rhombohedral BaTiF6 (10-10) on a c-BN (110) substrate by r2SCAN+rVV10 → work of separation 0.690 J/m², shortest distance across 1.47 Å, interface dipole -1.78 eV